DFT results

| compound | space group | method | remark | result |
|---|---|---|---|---|
| MgZnSnO4 | Imma | r2SCAN | - | magnetic moment 0.00 μB per formula unit |
| CsCr2As2 | I4/mmm | r2SCAN | the magnetic order is undecided | M_tot 7.0 μB per formula unit |
| Ca2Fe3RhAs4 | P42/mcm | r2SCAN | the magnetic order is undecided | magnetic moment 2.68 μB per formula unit |
| LuScAs2 | I41/amd | r2SCAN | - | total magnetic moment 0.00 μB per formula unit |
| TlLaS2 | R-3m | HSEsol | - | net magnetic moment 0.00 μB per formula unit |
| Ti4NiP | P4/mcc | r2SCAN | - | total magnetic moment per formula unit 0.00 μB |
| La5Fe2B6 | R-3m | r2SCAN | - | net magnetic moment 0.00 μB/formula unit |
| CrTa2Te6 | C2/m | r2SCAN+rVV10 | - | net moment 0.00 μB/formula unit |
| MgZr | P4/nmm | r2SCAN | - | total magnetic moment 0.00 μB per formula unit |
| W2CoNi6 | C2/m | r2SCAN | - | total magnetic moment per formula unit 0.00 μB |
| Ga2GeAs2 | R3m | r2SCAN | - | net magnetic moment 0.00 μB/formula unit |
| WSiO5 | C2/c | r2SCANh | - | net magnetic moment 0.00 μB per formula unit |
| MnRhSi | Pnma | r2SCAN | - | magnetic moment per formula unit 3.83 μB |
| MnFePtPd | Pmmm | WC | not the ground state | magnetic moment 7.49 μB/formula unit |
| Fe2Co7Al2B8 | Imm2 | r2SCAN | the magnetic order is undecided | total magnetic moment 0.00 μB/formula unit |
| BaPbS2 | I41/amd | r2SCAN+rVV10 | - | magnetic moment 0.00 μB per formula unit |